formula & symmetry & case & observed & method & μ_spin(Fe) [Bohr magnetons] \\
\hline
D03 triiron aluminide & - & - & ordered moment 1.46 μB (D03, for Fe, Fe1 site) & r²SCAN+D3 & 2.62 \\
D03 Fe3Ga & - & - & ordered moment 1.5 μB (for Fe, 298 K, site A) & rev-vdW-DF2 & 2.42 \\
bismuth iron molybdate (Bi3FeMo2O12) & C2/c, no. 15 & - & - & HSE06 & 3.88 \\
YIG garnet & - & on the r2SCAN+U structure & ordered moment 3.75 μB (garnet, for Fe, octahedral (a) site, polarized neutron diffraction) & PBEsol with its own U and V & 3.91 \\
tetragonal iron(II) telluride & - & - & ordered moment 2 μB (for Fe, approximate, slightly off-stoichiometric) & MS2 & 1.96 \\
orthorhombic iron ditelluride & - & - & - & revTPSS & 0.00 \\